Li4MnTi3S8 [R-3m] was studied in DFT (r2SCAN), where its E$_{hull}$ equals 9 meV per atom, its E$_{coh}$ per atom equals 4.48 eV atom⁻¹, its N(E$_{F}$) equals 0.21 per eV per atom, its bare electronic specific heat coefficient γ equals 8.0 mJ/(mol K²) and its ρ equals 3.05 g/cm3. Ag$_{9}$In$_{4}$ alloyed with Al at 3 of 16 In positions was studied in DFT (r2SCAN), where its relative volume of formation equals -5.39 %, its formation enthalpy ΔH$_{f}$ equals -0.0556 eV/atom and its energy above the convex hull of competing phases equals -0.0072 eV/atom. Within PBEsol+DMFT, ZrRu8 [I4/mmm] is found to have a Sommerfeld parameter γ of 26.226 mJ/(mol K²). Ra$_{2}$ScIrO$_{6}$ [Fm$\bar{3}$m] was studied in DFT (r2SCAN), where its E$_{hull}$ equals 0.0 meV per atom, its E$_{coh}$ per atom equals 5.66 eV atom⁻¹, its N(E$_{F}$) equals 0.28 per eV per atom, its bare electronic specific heat coefficient γ equals 6.7 mJ/(mol K²), its ρ equals 9.30 g/cm3 and its SOC-corrected formation energy equals -2.554 eV atom⁻¹. BaRhCoP$_{2}$ [I$\bar{4}$m2] was studied in PBEsol+DMFT, where its Sommerfeld parameter γ equals 15.970 mJ/(mol K²). Ta$_{2}$V$_{3}$CN$_{4}$ [P3m1] was studied in PBEsol+DMFT, where its Sommerfeld parameter γ equals 10.87 mJ/(mol K²). La$_{4}$P$_{3}$F [Cmmm] was studied in r2SCAN+rVV10, where its E$_{hull}$ equals 44 meV per atom, its E$_{coh}$ per atom equals 5.64 eV atom⁻¹, its N(E$_{F}$) equals 0.39 per eV per atom, its bare electronic specific heat coefficient γ equals 7.36 mJ/(mol K²) and its ρ equals 5.44 g/cm3. Within a learned potential, harmonic, on a structure that the potential relaxed and DFT didn't, TiRh$_{2}$Pt$_{5}$BeSi [I4mm] is found to have an upper-to-lower edge frequency ratio of the lowest phonon band gap (machine-learning potential, 1 if no gap) of 1.41, a ZPE (MLIP) of 38.1 meV per atom and a vibrational entropy at 298 K by a learned potential of 306 J/(mol K).